First-principles data

Compound  Symmetry  Theory  Result
orthorhombic PdSb4  Ccce  PBE  cell volume V (Z = 4) 512.6 Å³
orthorhombic dipotassium tetrafluoroberyllate (K2BeF4)  Pnma  r2SCAN+rVV10  unit cell volume 390.6 Å³; number of formula units Z 4
K3SnIrCl8  Pmn21  r2SCAN+rVV10  cell volume (Z = 2) 686.9 Å³
orthorhombic BeGaSiN3  Pna21  HSE06  conventional cell volume 221.3 Å³; number of formula units Z 4
monoclinic W2Mo5  C2/m  SevenNet-l3i5 (machine-learned potential)  volume of the unit cell (Z = 2) 224.2 Å³; volume per atom 16.01 Å³
La2InCuSi2  P-6m2  LDA  cell volume V 133.4 Å³; number of formula units Z 1
rhombohedral ordered Hg0.5Zn0.5Se0.5Te0.5  R3m  Stillinger-Weber (force field)  unit cell volume (hexagonal axes, 12 atoms) 332.3 Å³
hexagonal Ta3ReS8  P-6m2  r2SCAN+D3(BJ)  conventional cell volume (12 atoms) 229.1 Å³